Computed values

According to r2SCAN, orthorhombic In$_{3}$PAs$_{2}$ (#44) has a unit cell volume (12 atoms) of 330.5 Å³.
According to rev-vdW-DF2, rhombohedral Bi$_{2}$S$_{2}$Se (#160) has a unit cell volume (hexagonal axes, Z = 3) of 404.4 Å³.
According to r2SCAN+U, rhombohedral MnOs$_{2}$O$_{6}$ (#146) has a unit cell volume (hexagonal axes, Z = 3) of 309.7 Å³.
According to r2SCAN, cubic LiEuF$_{3}$ (#221) has a unit cell volume of 55.70 Å³ and a number of formula units Z of 1.
According to Stillinger-Weber (force field), tetragonal Cd$_{5}$S$_{2}$Se$_{2}$Te (#119) has a unit cell volume of 552.9 Å³ and a number of formula units Z of 2.
At the PBEsol level, CaAl2Te4 (P4/nbm) shows a unit cell volume of 423.9 Å³ and a number of formula units Z of 2.
At the SCAN level, TaCl5 (C2/m) shows a unit cell volume (72 atoms) of 1976 Å³.
According to PBEsol, tetragonal SrAgF$_{4}$ (#140) has a unit cell volume of 366.8 Å³ and a number of formula units Z of 4.
According to r2SCAN+rVV10, monoclinic K$_{2}$Mg$_{4}$Bi$_{2}$TeSe (#4) has a unit cell volume of 632.6 Å³ and a number of formula units Z of 2.
According to PET-OMat-S (machine-learned potential), Rh2Au4In7Sn (Pm) has a unit cell volume (14 atoms) of 322.1 Å³.
According to PBEsol+D3(BJ)-ATM+SOC, orthorhombic Al$_{2}$Ga$_{2}$P$_{2}$AsSb (#25) has a unit cell volume of 178.1 Å³ and a number of formula units Z of 1.
At the r2SCAN level, orthorhombic CsRbAuP (#40) shows a unit cell volume of 535.8 Å³, a number of formula units Z of 4 and a volume per atom of 33.49 Å³.
At the PBE level, 4H diamond (C) (P63/mmc) shows a unit cell volume (8 atoms) of 45.67 Å³.
According to MACE-MPA-0 (machine-learned potential), cubic Cs$_{2}$MnBr$_{6}$ (#225) has a unit cell volume of 1359 Å³ and a number of atoms in the cell of 36.
According to r2SCAN, tetragonal LuSnO (#129) has a unit cell volume (6 atoms) of 115.1 Å³ and a volume per atom of 19.18 Å³.
According to PET-OMAD-S (machine-learned potential), tetragonal Ga$_{3}$As$_{2}$P (#119) has a unit cell volume of 261.6 Å³, a number of formula units Z of 2 and a volume per atom of 21.80 Å³.
At the r2SCAN level, cubic ordered AlAs$_{0.75}$P$_{0.25}$ (#221) shows a unit cell volume (8 atoms) of 141.1 Å³.
At the rev-vdW-DF2 level, tetragonal PtPd$_{2}$Ga (#123) shows a unit cell volume of 59.95 Å³ and a number of atoms in the cell of 4.
At the r2SCAN level, hexagonal Pr$_{3}$WO$_{6}$Cl$_{3}$ (#176) shows a unit cell volume (Z = 2) of 410.3 Å³.
At the LDA level, HfTiO4 (I41/amd) shows a unit cell volume of 281.0 Å³, a number of atoms in the cell of 24 and a volume per atom of 11.71 Å³.
At the LDA level, rhombohedral In$_{4}$GaAl$_{2}$P$_{7}$ (#160) shows a unit cell volume (hexagonal axes) of 962.6 Å³ and a number of formula units Z of 3.
According to r2SCAN+rVV10, trigonal Nb$_{3}$SeI$_{6}$Cl (#156) has a unit cell volume of 333.5 Å³ and a number of formula units Z of 1.
At the PET-OMat-S (machine-learned potential) level, tetragonal TiPtNi$_{2}$Ge$_{2}$ (#99) shows a unit cell volume of 84.67 Å³, a number of formula units Z of 1 and a volume per atom of 14.11 Å³.
According to r2SCANh, trigonal Zn$_{4}$TiMo$_{6}$N$_{12}$ (#149) has a unit cell volume (Z = 1) of 230.0 Å³.